First-principles data

LiPb2O6I in #225 | PBEsol | unit cell volume: 496.9 Å³ | number of formula units Z: 4
CuAuF6 in #148 | r²SCAN | unit cell volume (hexagonal axes): 313.0 Å³ | number of formula units Z: 3 | volume per atom: 13.04 Å³
ordered Hf0.5Ti0.5O2 in #26 | HSE06 | unit cell volume (12 atoms): 221.2 Å³
La2MgReO6 in P21/c | r²SCAN | unit cell volume: 252.2 Å³ | number of atoms in the cell: 20
GaScIn2N4 in #8 | HSE06 | unit cell volume: 183.0 Å³ | number of formula units Z: 2 | volume per atom: 11.44 Å³
Ru2Pt7 in #162 | PBEsol | unit cell volume: 131.8 Å³ | number of atoms in the cell: 9
Sc6Si2C in Fm-3m | r²SCAN | unit cell volume (Z = 4): 672.8 Å³ | volume per atom: 18.69 Å³
NiFe in #187 | PBEsol | unit cell volume: 21.48 Å³ | number of atoms in the cell: 2
ScTaRu2 in #225 | r²SCAN | unit cell volume: 253.3 Å³ | number of formula units Z: 4
AgBiS2 (silver bismuth sulfide) in #15 | r²SCAN | unit cell volume (32 atoms): 755.5 Å³ | volume per atom: 23.61 Å³
Sn4SiGe3 in R3m | SevenNet-l3i5 (machine-learned potential) | unit cell volume (hexagonal axes): 690.4 Å³ | number of formula units Z: 3
Ta4AlC3 MAX phase | BEEF-vdW | unit cell volume: 205.6 Å³ | number of atoms in the cell: 16